According to DFT (r2SCAN), ordered FeTe$_{0.5}$Se$_{1.5}$ in #6 has a cell volume (6 atoms) of 106.0 Å³. At the DFT (r2SCAN) level, Y$_3$RhPd$_2$Ga$_3$ in #189 shows a cell volume of 174.5 Å³ and a number of atoms in the cell of 9. At the r²SCAN+rVV10 level, Zr$_4$CoP in #124 shows a cell volume (Z = 2) of 220.8 Å³. According to PET-MAD-S 1.6 (machine-learned potential), KTlSeS in Ima2 has a cell volume (16 atoms) of 448.9 Å³ and a volume per atom of 28.06 Å³. According to HSE06+D3, BiAsSe$_3$ in #62 has a cell volume of 494.2 Å³ and a number of atoms in the cell of 20. At the vdW-DF3-opt2 level, Ag$_2$ICl in #123 shows a cell volume of 99.06 Å³, a number of formula units Z of 1 and a volume per atom of 24.76 Å³. According to DFT (r2SCAN), Ca$_3$STe$_2$ in #139 has a cell volume (Z = 2) of 355.2 Å³ and a volume per atom of 29.60 Å³. According to revPBE, YbCl$_2$ in #61 has a cell volume (24 atoms) of 656.6 Å³. At the DFT (r2SCAN) level, GaAlSb2 in Pmn21 shows a cell volume of 233.8 Å³ and a number of formula units Z of 2. At the DFT (PBEsol) level, YSc2AlN4 in R3m shows a cell volume (hexagonal axes) of 269.5 Å³ and a number of formula units Z of 3. At the DFT (PBE) level, Mg$_3$Al$_2$N$_4$ in #15 shows a cell volume of 399.6 Å³ and a number of formula units Z of 4. At the hybrid DFT (HSE06) level, Ba2ZnN2 in I4/mmm shows a cell volume of 224.9 Å³, a number of formula units Z of 2 and a volume per atom of 22.49 Å³. According to DFT (PBE), HfTaC2 in R3m has a cell volume (hexagonal axes, 12 atoms) of 180.8 Å³ and a volume per atom of 15.07 Å³. According to r²SCAN+rVV10, Nb3OBr7 in P3m1 has a cell volume of 266.9 Å³ and a number of atoms in the cell of 11. At the DFT (r2SCAN) level, YRh$_2$NiB in #123 shows a cell volume of 69.40 Å³ and a number of atoms in the cell of 5. According to SevenNet-l3i5 (machine-learned potential), Mg$_2$PtPd in #225 has a cell volume of 256.9 Å³ and a number of formula units Z of 4. At the hybrid DFT (HSE06) level, CaYCo$_2$Ge$_2$ in #164 shows a cell volume of 111.7 Å³ and a number of atoms in the cell of 6. According to GFN1-xTB (tight binding), SiGe in R-3m has a cell volume (hexagonal axes, 12 atoms) of 278.0 Å³. At the DFT (PBEsol) level, ZrTa2NiSi4 in Pm shows a cell volume (Z = 1) of 122.3 Å³ and a volume per atom of 15.29 Å³. At the DFT (PBEsol) level, ZrGe$_3$O$_8$ in #47 shows a cell volume (12 atoms) of 124.4 Å³. At the DFT (r2SCAN) level, orthorhombic LaYO$_3$ shows a cell volume of 305.4 Å³, a number of atoms in the cell of 20 and a volume per atom of 15.27 Å³. At the DFT (PBEsol) level, ordered Ba$_{0.5}$Sr$_{0.5}$TiO$_3$ in #99 shows a cell volume of 122.6 Å³ and a number of atoms in the cell of 10. According to PET-OMat-S (machine-learned potential), α-quartz-type CO$_2$ has a cell volume (Z = 3) of 66.82 Å³. According to DFT (PBE), Ge$_2$ZrNbO$_6$ in #123 has a cell volume of 135.3 Å³ and a number of atoms in the cell of 10. At the hybrid DFT (HSE06) level, rutile SnO$_2$ shows a cell volume (Z = 2) of 72.10 Å³ and a volume per atom of 12.02 Å³. At the PET-OMAD-S+D3(BJ) (machine-learned potential) level, GeP in #12 shows a cell volume of 445.5 Å³ and a number of atoms in the cell of 24. According to r²SCAN+SOC, WCu in #194 has a cell volume (Z = 2) of 60.08 Å³. According to HISS, CaZr$_2$Co$_2$ in #139 has a cell volume of 196.6 Å³ and a number of atoms in the cell of 10. At the r²SCAN+D3(BJ)-ATM level, rhombohedral perovskite KNbO$_3$ shows a cell volume (hexagonal axes) of 193.6 Å³ and a number of formula units Z of 3. At the DFT (PBEsol) level, PdIn in Pm-3m shows a cell volume of 34.14 Å³ and a number of atoms in the cell of 2. At the SevenNet-0 (machine-learned potential) level, TaNbCS in #44 shows a cell volume of 113.2 Å³ and a number of formula units Z of 2. According to rev-vdW-DF2, ordered W$_{0.25}$Mo$_{0.75}$Te$_2$ in #44 has a cell volume (24 atoms) of 609.0 Å³.